When Hf4RhIn [P4/mmm] is calculated with DFT-HSE06, the unit cell volume (6 atoms) is 122.9 Å³ and the volume per atom is 20.49 Å³.
We ran DFT-r2SCAN on InGa4AlAs6 [P3] and found that its unit cell volume is 284.1 Å³ and its number of atoms in the cell is 12.
When KSrNbBiO6 [F-43m] is calculated with MACE-MPA-0 (machine-learned potential), the unit cell volume (Z = 4) is 607.1 Å³.
We ran DFT-r2SCAN on GdAl2 [P63/mmc] and found that its unit cell volume is 246.2 Å³ and its number of formula units Z is 4.
When BaMgLaBiO5 [Imm2] is calculated with DFT-PBEsol, the unit cell volume is 269.1 Å³ and the number of formula units Z is 2.
We ran optB88-vdW on 3R-NbSe2 [R3m] and found that its unit cell volume (hexagonal axes) is 207.3 Å³ and its number of atoms in the cell is 9.
When BaSr2Zr3O9 [P-3m1] is calculated with AM05, the unit cell volume (15 atoms) is 214.9 Å³.
We ran rev-vdW-DF2 on Ge2PbSe2Te2 [C2/m] and found that its unit cell volume (14 atoms) is 415.3 Å³ and its volume per atom is 29.66 Å³.